Compound & Space group & Case & Functional & Long-wave refractive index by independent particles & Long-wave birefringence by independent particles \\
\hline
Na5Co2F12 & P1, No. 1 & gap: own, wavelength: 589, thickness: 500 & r²SCAN+U with independent particles and r²SCAN+U's gap, at long wavelengths & 1.59 & 0.061 \\
elpasolite Cs2AgSbCl6 & - & gap: HSE06, wavelength: 589, thickness: 500 & r²SCAN+rVV10 with independent particles and HSE06's gap, at long wavelengths & 2.07 & 0.000 \\
Hg2PtI6 & P-1, No. 2 & gap: HSE06, wavelength: 589, thickness: 500 & r²SCAN with independent particles and HSE06's gap, at long wavelengths & 2.54 & 0.337 \\
BaTeI & C2/m, No. 12 & gap: HSE06, wavelength: 589, thickness: 500 & r²SCAN with independent particles and HSE06's gap, at long wavelengths & 2.75 & 0.708 \\
KAuS2 & C2/m & gap: HSE06, wavelength: 450, thickness: 500 & r²SCAN+rVV10 with independent particles and HSE06's gap, at long wavelengths & 2.40 & 1.033 \\
BaBiO2I & Cmcm, No. 63 & gap: HSE06, wavelength: 589, thickness: 500 & r²SCAN+rVV10 with independent particles and HSE06's gap, at long wavelengths & 2.12 & 0.104 \\
Ca(OH)F & P213, No. 198 & gap: HSE06, wavelength: 193, thickness: 500 & r²SCAN with independent particles and HSE06's gap, at long wavelengths & 1.54 & 0.000 \\
Na2SnI4 & Fmmm & gap: HSE06, wavelength: 589, thickness: 500 & r²SCAN with independent particles and HSE06's gap, at long wavelengths & 2.23 & 0.136 \\
CsAu3S2 & P-3m1, No. 164 & gap: HSE06, wavelength: 1550, thickness: 500 & r²SCAN+rVV10 with independent particles and HSE06's gap, at long wavelengths & 2.44 & 0.226 \\
As2O5 & P212121 & gap: G0W0, wavelength: 230, thickness: 500 & r²SCAN with independent particles and G0W0's gap, at long wavelengths & 1.76 & 0.020 \\